Stillinger-Weber (force field) run on CdHgSeTe (Pm) finished: unit cell volume = 246.3 Å³, number of formula units Z = 2
r²SCAN-L run on Mn3B4 (Immm) finished: unit cell volume = 112.6 Å³, number of atoms in the cell = 14, volume per atom = 8.046 Å³